compound & symmetry & theory & reflectance (450 nm) [%] & reflectance (550 nm) [%] & reflectance (633 nm) [%] & reflectance (650 nm) [%] \\
\hline
PtCu$_4$Au$_5$ & P4/mmm & r2SCAN meta-GGA & 53 & 63 & 68 & 70 \\